Calculated properties

## orthorhombic LaCo$_{2}$Ni$_{3}$ (space group Pmma)
DFT (r2SCAN) results
average Bader charge of La: 1.41 e
average Bader charge of Co: -0.13 e
average Bader charge of Ni: -0.38 e

## monoclinic Tm$_{3}$FeSi$_{3}$ (space group C2/m)
DFT (r2SCAN) results
max. spin moment in a sphere (excl. 4f moments): 2.21 μ_B

## orthorhombic ScTaPd$_{2}$Sn$_{2}$ (space group Pmn2$_{1}$)
DFT (r2SCAN) results
E$_{form}$: -0.6 eV/atom

## NbAsS (space group Immm)
PET-MAD-S 1.6 (machine-learned potential) results
G$_{Hill}$: 67.63 GPa
Hill-averaged Young's modulus: 169.7 GPa
Hill-averaged Poisson ratio: 0.255
longitudinal wave velocity of the polycrystalline aggregate: 5.725 km/s
aggregate shear-wave velocity V$_{S}$: 3.285 km/s
Θ$_{D}$ (elastic): 417.2 K